Simulation summary

ZrNbSi (P3m1) / DFT-PBEsol / orientation-averaged ρλ product: 12.44 10⁻¹⁶ Ω m² / (ρλ)_ab: 10.56 10⁻¹⁶ Ω m² / c-axis resistivity–mean free path product: 19.33 10⁻¹⁶ Ω m² / polycrystalline Poisson's ratio ν (Hill average): 0.377 / longitudinal acoustic velocity (polycrystalline average): 5.284 km/s / shear sound speed (polycrystalline): 2.345 km/s